DFT results

According to HSE06+D3(BJ), Sn5SiAs6 [Cm] has a volume of 25.1 Å^3/atom.

At the PET-OMAD-S (machine-learned potential) level, Cu2HgSiTe3S [Cm] shows a volume of 25.1 Å^3/atom.

At the PBEsol level, In3Ga2P2Sb3 [R3m] (+0.5% uniaxial strain along [0001]) shows a volume of 28.6 Å^3/atom.

According to r2SCAN, ZnWN2 [P63mc] has a volume of 10.5 Å^3/atom.